Calculated properties

Al$_{5}$Co$_{4}$V [P4/mmm, No. 123] by r2SCAN meta-GGA → cohesion energy 4.63 eV atom⁻¹, density of states at the Fermi level 0.19 per eV per atom, unrenormalized Sommerfeld coefficient γ$_{0}$ 4.6 mJ/(mol K²), volumetric mass density 5.81 g/cm^3
Nb2CrMn3 [R-3m] by r2SCAN meta-GGA → cohesion energy 4.33 eV atom⁻¹, density of states at the Fermi level 0.84 per eV per atom, unrenormalized Sommerfeld coefficient γ$_{0}$ 11.94 mJ/(mol K²), volumetric mass density 7.87 g/cm^3